Computed values

* chalcopyrite BeSnAs2 (I-42d): r2SCAN + spin-orbit coupling (remark: The undoped crystal's own electrons and holes change the coefficient by 10 μV/K or more up to 10¹⁸ per cm³ at 900 K, and the second set's often at heavier doping and lower temperature too. Those values hang on the gap, and on giving electrons and holes the same relaxation time. r2SCAN usually makes a gap too narrow. HSE06 gives these bands a gap of 1.22 eV) 600 K thermoelectric power (TEP) without doping -41 μV K⁻¹, 900 K thermoelectric power (TEP) without doping -27 μV K⁻¹
* Ca2In2S5 (P-3m1, trigonal): r2SCAN + spin-orbit coupling (remark: The undoped crystal's own electrons and holes change the coefficient by 10 μV/K or more up to 10¹⁸ per cm³ at 900 K, and the second set's often at heavier doping and lower temperature too. Those values hang on the gap, and on giving electrons and holes the same relaxation time. r2SCAN usually makes a gap too narrow. HSE06 gives these bands a gap of 1.64 eV) 600 K thermoelectric power (TEP) without doping -670 μV K⁻¹, 900 K thermoelectric power (TEP) without doping -446 μV K⁻¹
* SrAuScSe3 (P2_1/m, monoclinic): HSE06 + spin-orbit coupling 300 K thermoelectric power (TEP) without doping -101 μV K⁻¹, 600 K thermoelectric power (TEP) without doping -57 μV K⁻¹, 900 K thermoelectric power (TEP) without doping -50 μV K⁻¹
* BiScSe3 (P2_1/m, monoclinic): r2SCAN + spin-orbit coupling (remark: The undoped crystal's own electrons and holes change the coefficient by 10 μV/K or more up to 10¹⁸ per cm³ at 600 K and up to 10¹⁹ at 900 K, and the second set's often at heavier doping and lower temperature too. Those values hang on the gap, and on giving electrons and holes the same relaxation time. r2SCAN usually makes a gap too narrow. HSE06 gives these bands a gap of 0.84 eV) Seebeck coefficient α without doping (third most conductive axis, T = 300 K) 405 μV K⁻¹, Seebeck coefficient α without doping (third most conductive axis, T = 600 K) 309 μV K⁻¹, Seebeck coefficient α without doping (third most conductive axis, T = 900 K) 306 μV K⁻¹
* Rb2HgSnTe4 (I-42m, tetragonal): r2SCAN + spin-orbit coupling (remark: The undoped crystal's own electrons and holes change the coefficient by 10 μV/K or more up to 10¹⁸ per cm³ at 600 K and up to 10¹⁹ at 900 K, and the second set's often at heavier doping and lower temperature too. Those values, of which some even have their sign reversed, hang on the gap, and on giving electrons and holes the same relaxation time. r2SCAN usually makes a gap too narrow. HSE06 gives these bands a gap of 1.00 eV) 300 K thermoelectric power (TEP) without doping -580 μV K⁻¹, 600 K thermoelectric power (TEP) without doping -315 μV K⁻¹, 900 K thermoelectric power (TEP) without doping -230 μV K⁻¹
* Bi2Sn2Te5 (P-3m1, trigonal): r2SCAN + spin-orbit coupling (remark: The undoped crystal's own electrons and holes change the coefficient by 10 μV/K or more up to 10¹⁹ per cm³ at 300 K, up to 10²⁰ at 600 K and up to 10²⁰ at 900 K, and the second set's often at heavier doping and lower temperature too. Those values hang on the overlap, and on giving electrons and holes the same relaxation time. r2SCAN can close a real gap. HSE06 gives these bands no gap) 300 K thermoelectric power (TEP) without doping 132 μV K⁻¹, 600 K thermoelectric power (TEP) without doping 115 μV K⁻¹, 900 K thermoelectric power (TEP) without doping 96 μV K⁻¹
* pyrargyrite Ag3SbS3 (R3c): HSE06 + spin-orbit coupling 900 K thermoelectric power (TEP) without doping 18 μV K⁻¹
* Rh6Sn5B2 (P-62m, hexagonal): HSE06 + spin-orbit coupling undoped a-axis Seebeck coefficient at 300 K 0 μV K⁻¹, undoped a-axis Seebeck coefficient at 600 K -2 μV K⁻¹, undoped a-axis Seebeck coefficient at 900 K -7 μV K⁻¹, Seebeck coefficient S_c of the undoped material at 300 K 12 μV K⁻¹, Seebeck coefficient S_c of the undoped material at 600 K 19 μV K⁻¹, Seebeck coefficient S_c of the undoped material at 900 K 22 μV K⁻¹
* MgHgCd2Se4 (I-42m, tetragonal): HSE06 + spin-orbit coupling 900 K thermoelectric power (TEP) without doping -606 μV K⁻¹
* Ag2PbGeS4 (Ama2, orthorhombic): r2SCAN + spin-orbit coupling (remark: The undoped crystal's own electrons and holes change the coefficient by 10 μV/K or more up to 10¹⁸ per cm³ at 900 K, and the second set's often at heavier doping and lower temperature too. Those values hang on the gap, and on giving electrons and holes the same relaxation time. r2SCAN usually makes a gap too narrow) 900 K thermoelectric power (TEP) without doping -42 μV K⁻¹
* CuGa2AsSe2 (I-4m2, tetragonal): r2SCAN + spin-orbit coupling (remark: The undoped crystal's own electrons and holes change the coefficient by 10 μV/K or more up to 10¹⁸ per cm³ at 300 K, up to 10¹⁹ at 600 K and up to 10²⁰ at 900 K, and the second set's often at heavier doping and lower temperature too. Those values, of which some even have their sign reversed, hang on the gap, and on giving electrons and holes the same relaxation time. r2SCAN usually makes a gap too narrow. HSE06 gives these bands a gap of 0.82 eV) 300 K thermoelectric power (TEP) without doping -216 μV K⁻¹, 600 K thermoelectric power (TEP) without doping -113 μV K⁻¹, 900 K thermoelectric power (TEP) without doping -90 μV K⁻¹
* MoNiP8 (P-31c, trigonal): r2SCAN + spin-orbit coupling (remark: The undoped crystal's own electrons and holes change the coefficient by 10 μV/K or more up to 10²¹ per cm³ at 300 K, up to 10²¹ at 600 K and up to 10²¹ at 900 K, and the second set's often at heavier doping and lower temperature too. Those values hang on the overlap, and on giving electrons and holes the same relaxation time. r2SCAN can close a real gap. HSE06 gives these bands no gap) undoped a-axis Seebeck coefficient at 300 K 36 μV K⁻¹, undoped a-axis Seebeck coefficient at 600 K 44 μV K⁻¹, undoped a-axis Seebeck coefficient at 900 K 51 μV K⁻¹, Seebeck coefficient S_c of the undoped material at 300 K -14 μV K⁻¹, Seebeck coefficient S_c of the undoped material at 600 K -27 μV K⁻¹, Seebeck coefficient S_c of the undoped material at 900 K -28 μV K⁻¹
* Sr3Ga2P4 (C2/c): HSE06 + spin-orbit coupling 900 K thermoelectric power (TEP) without doping 280 μV K⁻¹
* Bi2TeSe2 (R3m): r2SCAN + spin-orbit coupling (remark: The undoped crystal's own electrons and holes change the coefficient by 10 μV/K or more up to 10¹⁸ per cm³ at 300 K, up to 10¹⁹ at 600 K and up to 10²⁰ at 900 K, and the second set's often at heavier doping and lower temperature too. Those values, of which some even have their sign reversed, hang on the gap, and on giving electrons and holes the same relaxation time. r2SCAN usually makes a gap too narrow. HSE06 gives these bands a gap of 0.05 eV) undoped a-axis Seebeck coefficient at 300 K -32 μV K⁻¹, undoped a-axis Seebeck coefficient at 900 K -33 μV K⁻¹, Seebeck coefficient S_c of the undoped material at 600 K 134 μV K⁻¹, Seebeck coefficient S_c of the undoped material at 900 K 187 μV K⁻¹
* BiIn3S4 (Cc): HSE06 + spin-orbit coupling 600 K thermoelectric power (TEP) without doping -715 μV K⁻¹, 900 K thermoelectric power (TEP) without doping -528 μV K⁻¹
* ordered GeTe0.5Se0.5 (Pmc2_1, orthorhombic): HSE06 + spin-orbit coupling Seebeck coefficient S_c of the undoped material at 300 K 109 μV K⁻¹, Seebeck coefficient S_c of the undoped material at 600 K -85 μV K⁻¹, Seebeck coefficient S_c of the undoped material at 900 K -107 μV K⁻¹
* MgSb4Se7 (C2/m, monoclinic): HSE06 + spin-orbit coupling intrinsic Seebeck coefficient along the direction of highest electrical conductivity at 300 K -355 μV K⁻¹, intrinsic Seebeck coefficient along the direction of highest electrical conductivity at 600 K -236 μV K⁻¹, intrinsic Seebeck coefficient along the direction of highest electrical conductivity at 900 K -184 μV K⁻¹, S (undoped, second-best conducting axis, 300 K) -406 μV K⁻¹, S (undoped, second-best conducting axis, 600 K) -347 μV K⁻¹, S (undoped, second-best conducting axis, 900 K) -250 μV K⁻¹
* CaLaON (P4/mmm, tetragonal): HSE06 + spin-orbit coupling 600 K thermoelectric power (TEP) without doping -223 μV K⁻¹, 900 K thermoelectric power (TEP) without doping -168 μV K⁻¹
* zirconium tritelluride (P2_1/m, monoclinic): r2SCAN + spin-orbit coupling (remark: The undoped crystal's own electrons and holes change the coefficient by 10 μV/K or more up to 10²¹ per cm³ at 300 K, up to 10²¹ at 600 K and up to 10²¹ at 900 K, and the second set's often at heavier doping and lower temperature too. Those values, of which some even have their sign reversed, hang on the overlap, and on giving electrons and holes the same relaxation time. r2SCAN can close a real gap. HSE06 gives these bands no gap) 300 K thermoelectric power (TEP) without doping -19 μV K⁻¹, 600 K thermoelectric power (TEP) without doping -35 μV K⁻¹, 900 K thermoelectric power (TEP) without doping -46 μV K⁻¹
* lanthanum tritelluride (Cmcm, orthorhombic): r2SCAN + spin-orbit coupling (remark: The undoped crystal's own electrons and holes change the coefficient by 10 μV/K or more up to 10²¹ per cm³ at 300 K, up to 10²¹ at 600 K and up to 10²¹ at 900 K, and the second set's often at heavier doping and lower temperature too. Those values, of which some even have their sign reversed, hang on the overlap, and on giving electrons and holes the same relaxation time. r2SCAN can close a real gap. HSE06 gives these bands no gap) undoped a-axis Seebeck coefficient at 300 K -2 μV K⁻¹, undoped thermopower at 900 K with ∇T along b 83 μV K⁻¹
* CuNbO3 (P21/c): r2SCAN + spin-orbit coupling (remark: The undoped crystal's own electrons and holes change the coefficient by 10 μV/K or more up to 10¹⁸ per cm³ at 600 K and up to 10²⁰ at 900 K, and the second set's often at heavier doping and lower temperature too. Those values, of which some even have their sign reversed, hang on the gap, and on giving electrons and holes the same relaxation time. r2SCAN usually makes a gap too narrow. HSE06 gives these bands a gap of 1.80 eV) intrinsic Seebeck coefficient along the direction of highest electrical conductivity at 600 K -376 μV K⁻¹, intrinsic Seebeck coefficient along the direction of highest electrical conductivity at 900 K -490 μV K⁻¹, S (undoped, second-best conducting axis, 600 K) -624 μV K⁻¹, S (undoped, second-best conducting axis, 900 K) -346 μV K⁻¹, Seebeck coefficient α without doping (third most conductive axis, T = 600 K) -511 μV K⁻¹, Seebeck coefficient α without doping (third most conductive axis, T = 900 K) -469 μV K⁻¹
* BeGeAsP (Cc, monoclinic): r2SCAN + spin-orbit coupling (remark: The undoped crystal's own electrons and holes change the coefficient by 10 μV/K or more up to 10¹⁸ per cm³ at 900 K, and the second set's often at heavier doping and lower temperature too. Those values hang on the gap, and on giving electrons and holes the same relaxation time. r2SCAN usually makes a gap too narrow. HSE06 gives these bands a gap of 1.33 eV) intrinsic Seebeck coefficient along the direction of highest electrical conductivity at 600 K 185 μV K⁻¹, intrinsic Seebeck coefficient along the direction of highest electrical conductivity at 900 K 110 μV K⁻¹, S (undoped, second-best conducting axis, 600 K) -105 μV K⁻¹, S (undoped, second-best conducting axis, 900 K) -32 μV K⁻¹, Seebeck coefficient α without doping (third most conductive axis, T = 600 K) 14 μV K⁻¹, Seebeck coefficient α without doping (third most conductive axis, T = 900 K) 84 μV K⁻¹
* Cu(C4H4N2)(SCN) (P2_1, monoclinic): r2SCAN + spin-orbit coupling 900 K thermoelectric power (TEP) without doping 805 μV K⁻¹
* CuInZrS3 (Cmcm, orthorhombic): HSE06 + spin-orbit coupling 600 K thermoelectric power (TEP) without doping 170 μV K⁻¹, 900 K thermoelectric power (TEP) without doping 109 μV K⁻¹
* bismuth diselenide (C2/m, monoclinic): r2SCAN + spin-orbit coupling (remark: The undoped crystal's own electrons and holes change the coefficient by 10 μV/K or more up to 10¹⁹ per cm³ at 600 K and up to 10²⁰ at 900 K, and the second set's often at heavier doping and lower temperature too. Those values, of which some even have their sign reversed, hang on the gap, and on giving electrons and holes the same relaxation time. r2SCAN usually makes a gap too narrow. HSE06 gives these bands a gap of 0.45 eV) Seebeck coefficient α without doping (third most conductive axis, T = 300 K) 146 μV K⁻¹, Seebeck coefficient α without doping (third most conductive axis, T = 600 K) 66 μV K⁻¹, Seebeck coefficient α without doping (third most conductive axis, T = 900 K) 35 μV K⁻¹
* Ba2TiSe2S2 (I4/mmm): r2SCAN + spin-orbit coupling (remark: The undoped crystal's own electrons and holes change the coefficient by 10 μV/K or more up to 10²⁰ per cm³ at 300 K, up to 10²⁰ at 600 K and up to 10²¹ at 900 K, and the second set's often at heavier doping and lower temperature too. Those values, of which some even have their sign reversed, hang on the overlap, and on giving electrons and holes the same relaxation time. r2SCAN can close a real gap. HSE06 gives these bands a gap of 0.36 eV) 300 K thermoelectric power (TEP) without doping -67 μV K⁻¹, 600 K thermoelectric power (TEP) without doping -48 μV K⁻¹, 900 K thermoelectric power (TEP) without doping -37 μV K⁻¹
* BiSbTe2S (R3m): r2SCAN + spin-orbit coupling (remark: The undoped crystal's own electrons and holes change the coefficient by 10 μV/K or more up to 10¹⁸ per cm³ at 300 K, up to 10¹⁹ at 600 K and up to 10²⁰ at 900 K, and the second set's often at heavier doping and lower temperature too. Those values hang on the gap, and on giving electrons and holes the same relaxation time. r2SCAN usually makes a gap too narrow. HSE06 gives these bands a gap of 0.05 eV) 300 K thermoelectric power (TEP) without doping -52 μV K⁻¹
* anti-Ruddlesden–Popper Ba4As2O: r2SCAN + spin-orbit coupling (remark: The undoped crystal's own electrons and holes change the coefficient by 10 μV/K or more up to 10¹⁸ per cm³ at 900 K, and the second set's often at heavier doping and lower temperature too. Those values hang on the gap, and on giving electrons and holes the same relaxation time. r2SCAN usually makes a gap too narrow. HSE06 gives these bands a gap of 1.13 eV) 600 K thermoelectric power (TEP) without doping -289 μV K⁻¹, 900 K thermoelectric power (TEP) without doping -271 μV K⁻¹
* CaCu4As2 (R-3m): HSE06 + spin-orbit coupling undoped a-axis Seebeck coefficient at 300 K -4 μV K⁻¹, undoped a-axis Seebeck coefficient at 600 K -6 μV K⁻¹, undoped a-axis Seebeck coefficient at 900 K -5 μV K⁻¹, Seebeck coefficient S_c of the undoped material at 300 K -34 μV K⁻¹, Seebeck coefficient S_c of the undoped material at 600 K -63 μV K⁻¹, Seebeck coefficient S_c of the undoped material at 900 K -84 μV K⁻¹
* Ru2ZrSi (Fm-3m, cubic): r2SCAN + spin-orbit coupling (remark: The undoped crystal's own electrons and holes change the coefficient by 10 μV/K or more up to 10¹⁹ per cm³ at 600 K and up to 10¹⁹ at 900 K, and the second set's often at heavier doping and lower temperature too. Those values hang on the gap, and on giving electrons and holes the same relaxation time. HSE06 gives these bands a gap of 0.89 eV) 300 K thermoelectric power (TEP) without doping 314 μV K⁻¹, 600 K thermoelectric power (TEP) without doping 161 μV K⁻¹, 900 K thermoelectric power (TEP) without doping 122 μV K⁻¹
* YbMg2Sb2 (P-3m1, trigonal): r2SCAN + spin-orbit coupling (remark: The undoped crystal's own electrons and holes change the coefficient by 10 μV/K or more up to 10²¹ per cm³ at 300 K, up to 10²¹ at 600 K and up to 10²¹ at 900 K, and the second set's often at heavier doping and lower temperature too. Those values, of which some even have their sign reversed, hang on the overlap, and on giving electrons and holes the same relaxation time. r2SCAN can close a real gap. HSE06 gives these bands a gap of 0.65 eV; The holes are so heavy that they may hop rather than move in bands, which the calculation assumes) undoped a-axis Seebeck coefficient at 300 K -63 μV K⁻¹, undoped a-axis Seebeck coefficient at 600 K -78 μV K⁻¹, undoped a-axis Seebeck coefficient at 900 K -83 μV K⁻¹, Seebeck coefficient S_c of the undoped material at 300 K -53 μV K⁻¹, Seebeck coefficient S_c of the undoped material at 600 K -62 μV K⁻¹, Seebeck coefficient S_c of the undoped material at 900 K -51 μV K⁻¹
* Be2Si2AsP3 (C2, monoclinic): r2SCAN + spin-orbit coupling intrinsic Seebeck coefficient along the direction of highest electrical conductivity at 900 K -44 μV K⁻¹, S (undoped, second-best conducting axis, 900 K) 57 μV K⁻¹, Seebeck coefficient α without doping (third most conductive axis, T = 900 K) 40 μV K⁻¹